DFT results

According to DFT-HSE06, AgGa₄InS₃Se₄Te (Cm) has a conventional cell volume (28 atoms) of 719.5 Å³.

According to rev-vdW-DF2, ClKO₄ (I4₁/a) has a unit cell volume of 359.3 Å³ and a number of formula units Z of 4.

At the DFT-r2SCAN level, NbW (Cmmm) shows a unit cell volume of 67.15 Å³ and a number of formula units Z of 2.

At the DFT-HSE06 level, Lu3C2 (P-3m1) shows a volume of the unit cell of 98.18 Å³ and a number of formula units Z of 1.

At the DFT-r2SCAN level, Be2TiO4 (I-42d) shows a volume of the conventional unit cell (Z = 4) of 241.6 Å³.

According to PBE+D3(BJ), BaInBO3F2 (P-62c) has a cell volume V (Z = 2) of 220.8 Å³.

At the DFT-r2SCAN level, CuF₉Tl₇ (C2/m) shows a volume of the unit cell of 690.2 Å³ and a number of formula units Z of 2.

At the GAM level, A15 PdV₃ shows a cell volume V (8 atoms) of 112.5 Å³.

According to DFT-r2SCAN, CuNi₂Pt₃ (P4/mmm) (remark: doubtful) has a unit cell volume (6 atoms) of 79.53 Å³.

According to optB86b-vdW, S₂Ta (R-3m) has a volume of the unit cell (hexagonal axes, Z = 3) of 176.4 Å³.

At the DFT-HSE06 level, Cu₃V (P6₃/mmc) shows a unit cell volume of 105.1 Å³ and a number of formula units Z of 2.

At the DFT-PBE level, Pb₃Se₂Sn₂Te₃ (I4mm) shows a unit cell volume (Z = 2) of 653.1 Å³.

At the DFT-PBEsol level, Cd2Hg2SeTe3 (P3m1) shows a unit cell volume of 264.9 Å³ and a number of formula units Z of 1.

According to SevenNet-l3i5 (machine-learned potential), Al₃As₃In₂P₂ (R3m) has a unit-cell volume (hexagonal axes) of 743.9 Å³, a number of formula units Z of 3 and a volume per atom of 24.80 Å³.

At the DFT-PBEsol level, CHf₄N₃ (Cmmm) shows a volume of the conventional unit cell of 185.5 Å³ and a number of formula units Z of 2.

At the DFT-r2SCAN level, Ga₃PtRu₂ (Cmmm) shows a unit cell volume of 165.5 Å³ and a number of formula units Z of 2.

According to DFT-r2SCAN, RbLiIrF6 (P312) has a volume of the unit cell (9 atoms) of 148.2 Å³.

At the DFT-r2SCAN level, Li₇O₆Pa (R3) shows a unit cell volume (hexagonal axes) of 433.9 Å³, a number of atoms in the cell of 42 and a volume per atom of 10.33 Å³.

At the DFT-r2SCAN level, AlB₆V₂ (P6/mmm) shows a volume of the conventional unit cell of 72.00 Å³ and a number of formula units Z of 1.

According to DFT-r2SCAN, CNVZr (P4/mmm) (remark: doubtful) has a volume of the conventional unit cell (4 atoms) of 43.24 Å³.

According to r2SCAN+D3(BJ), HfS₂Se₄TiZr (Cm) has a unit-cell volume (Z = 2) of 421.0 Å³.

At the vdW-DF-cx level, NbNi2In (P4/mmm) shows a unit-cell volume (4 atoms) of 59.91 Å³ and a volume per atom of 14.98 Å³.

At the DFT-r2SCAN level, Ba5Si3F (I4/mcm) shows a cell volume V (Z = 4) of 1191 Å³ and a volume per atom of 33.07 Å³.

At the MACE-MPA-0+D3(BJ) (machine-learned potential) level, HfS₄Se₈Sn₂Zr₃ (Cm) shows a unit cell volume of 855.9 Å³ and a number of formula units Z of 2.